Calculated properties

At the r2SCAN+rVV10 shifted to the HSE06 gap level, PoCl3F [C2/m] shows a direct optical absorption onset E_onset at 1 μm⁻¹ of 4.30 eV, a calculated E_onset − E_g of 0.35 eV, a direct optical absorption onset E_onset at 10 μm⁻¹ of 4.66 eV, a direct optical absorption coefficient α at λ = 589 nm of 0.00 per μm and an ideal solar conversion efficiency of a 0.5 micron thick PV cell without phonon-assisted absorption of 0.0 %. At the r2SCAN shifted to the HSE06 gap level, Rb2(PF6)Cl [C2/m] shows a direct optical absorption onset E_onset at 1 μm⁻¹ of 6.58 eV, a calculated E_onset − E_g of 0.21 eV, a direct optical absorption onset E_onset at 10 μm⁻¹ of 8.18 eV, a direct optical absorption coefficient α at λ = 589 nm of 0.00 per μm and an ideal solar conversion efficiency of a 0.5 micron thick PV cell without phonon-assisted absorption of 0.0 %. According to r2SCAN shifted to the HSE06 gap, FrOsF6 [R-3m] has a direct optical absorption onset E_onset at 1 μm⁻¹ of 3.84 eV, a calculated E_onset − E_g of 0.01 eV, a direct optical absorption onset E_onset at 10 μm⁻¹ of 6.58 eV, a direct optical absorption coefficient α at λ = 589 nm of 0.00 per μm and an ideal solar conversion efficiency of a 0.5 micron thick PV cell without phonon-assisted absorption of 0.1 %. At the r2SCAN shifted to the HSE06 gap level, ErNbO4 [C2/c] (remark: 4f levels left out) shows a direct optical absorption onset E_onset at 1 μm⁻¹ of 5.40 eV, a calculated E_onset − E_g of 0.17 eV, a direct optical absorption onset E_onset at 10 μm⁻¹ of 5.67 eV, a direct optical absorption coefficient α at λ = 589 nm of 0.00 per μm and an ideal solar conversion efficiency of a 0.5 micron thick PV cell without phonon-assisted absorption of 0.0 %. At the r2SCAN+rVV10 shifted to the HSE06 gap level, Rb3Sc2InS6 [C2/m] shows a direct optical absorption onset E_onset at 1 μm⁻¹ of 3.21 eV, a calculated E_onset − E_g of 0.40 eV, a direct optical absorption onset E_onset at 10 μm⁻¹ of 3.35 eV, a direct optical absorption coefficient α at λ = 589 nm of 0.00 per μm and an ideal solar conversion efficiency of a 0.5 micron thick PV cell without phonon-assisted absorption of 2.4 %. According to r2SCAN shifted to the HSE06 gap, BiAlO3 [R-3c] has a direct optical absorption onset E_onset at 1 μm⁻¹ of 3.69 eV, a calculated E_onset − E_g of 0.12 eV, a direct optical absorption onset E_onset at 10 μm⁻¹ of 3.85 eV, a direct optical absorption coefficient α at λ = 589 nm of 0.00 per μm and an ideal solar conversion efficiency of a 0.5 micron thick PV cell without phonon-assisted absorption of 0.6 %. At the r2SCAN shifted to the HSE06 gap level, K3Ge2Nb3O13 [P-62m] shows a direct optical absorption onset E_onset at 1 μm⁻¹ of 4.45 eV, a calculated E_onset − E_g of 0.49 eV, a direct optical absorption onset E_onset at 10 μm⁻¹ of 4.56 eV, a direct optical absorption coefficient α at λ = 589 nm of 0.00 per μm and an ideal solar conversion efficiency of a 0.5 micron thick PV cell without phonon-assisted absorption of 0.0 %. According to r2SCAN shifted to the HSE06 gap, Ba2Ca(BO3)2 [C2/m] has a direct optical absorption onset E_onset at 1 μm⁻¹ of 6.60 eV, a calculated E_onset − E_g of 0.70 eV, a direct optical absorption onset E_onset at 10 μm⁻¹ of 7.20 eV, a direct optical absorption coefficient α at λ = 589 nm of 0.00 per μm and an ideal solar conversion efficiency of a 0.5 micron thick PV cell without phonon-assisted absorption of 0.0 %. According to r2SCAN+rVV10 shifted to the HSE06 gap, Rb2CdThS4 [P2/m] has a direct optical absorption onset E_onset at 1 μm⁻¹ of 3.48 eV, a calculated E_onset − E_g of 0.62 eV, a direct optical absorption onset E_onset at 10 μm⁻¹ of 3.85 eV, a direct optical absorption coefficient α at λ = 589 nm of 0.00 per μm and an ideal solar conversion efficiency of a 0.5 micron thick PV cell without phonon-assisted absorption of 1.4 %. At the r2SCAN shifted to the HSE06 gap level, RbY(SO4)2 [P-3] shows a direct optical absorption onset E_onset at 1 μm⁻¹ of 7.68 eV, a calculated E_onset − E_g of 0.05 eV, a direct optical absorption onset E_onset at 10 μm⁻¹ of 7.76 eV, a direct optical absorption coefficient α at λ = 589 nm of 0.00 per μm and an ideal solar conversion efficiency of a 0.5 micron thick PV cell without phonon-assisted absorption of 0.0 %. At the r2SCAN+rVV10 shifted to the HSE06 gap level, NaVO2(IO3)2·H2O [P21] shows a direct optical absorption onset E_onset at 1 μm⁻¹ of 4.51 eV, a calculated E_onset − E_g of 0.09 eV, a direct optical absorption onset E_onset at 10 μm⁻¹ of 4.57 eV, a direct optical absorption coefficient α at λ = 589 nm of 0.00 per μm and an ideal solar conversion efficiency of a 0.5 micron thick PV cell without phonon-assisted absorption of 0.0 %. At the r2SCAN+rVV10 shifted to the HSE06 gap level, LiBeInBr4 [P21/m] shows a direct optical absorption onset E_onset at 1 μm⁻¹ of 4.48 eV, a calculated E_onset − E_g of 0.30 eV, a direct optical absorption onset E_onset at 10 μm⁻¹ of 4.59 eV, a direct optical absorption coefficient α at λ = 589 nm of 0.00 per μm and an ideal solar conversion efficiency of a 0.5 micron thick PV cell without phonon-assisted absorption of 0.0 %. According to r2SCAN shifted to the HSE06 gap, Tl2Ba4O6(CO3) [Cm] has a direct optical absorption onset E_onset at 1 μm⁻¹ of 3.39 eV, a calculated E_onset − E_g of 0.68 eV, a direct optical absorption onset E_onset at 10 μm⁻¹ of 3.66 eV, a direct optical absorption coefficient α at λ = 589 nm of 0.00 per μm and an ideal solar conversion efficiency of a 0.5 micron thick PV cell without phonon-assisted absorption of 1.3 %. According to r2SCAN shifted to the HSE06 gap, TlTm(SO4)2 [C2/m] (remark: 4f levels left out) has a direct optical absorption onset E_onset at 1 μm⁻¹ of 7.00 eV, a calculated E_onset − E_g of 0.20 eV, a direct optical absorption onset E_onset at 10 μm⁻¹ of 7.17 eV, a direct optical absorption coefficient α at λ = 589 nm of 0.00 per μm and an ideal solar conversion efficiency of a 0.5 micron thick PV cell without phonon-assisted absorption of 0.0 %. According to r2SCAN+rVV10 shifted to the HSE06 gap, C7H8O2 [P21/c] has a direct optical absorption onset E_onset at 1 μm⁻¹ of 6.31 eV, a calculated E_onset − E_g of 0.13 eV, a direct optical absorption onset E_onset at 10 μm⁻¹ of 6.93 eV, a direct optical absorption coefficient α at λ = 589 nm of 0.00 per μm and an ideal solar conversion efficiency of a 0.5 micron thick PV cell without phonon-assisted absorption of 0.0 %. According to r2SCAN+rVV10 shifted to the HSE06 gap, Cs3IF2 [Immm] has a direct optical absorption onset E_onset at 1 μm⁻¹ of 5.39 eV, a calculated E_onset − E_g of 0.11 eV, a direct optical absorption onset E_onset at 10 μm⁻¹ of 5.97 eV, a direct optical absorption coefficient α at λ = 589 nm of 0.00 per μm and an ideal solar conversion efficiency of a 0.5 micron thick PV cell without phonon-assisted absorption of 0.0 %.